First-principles data

Calculations on rhombohedral Mg₂AsCl in R3m (fixed Mg₂PCl cell) with HSE06 yield a theoretical bandgap of 0.59 eV.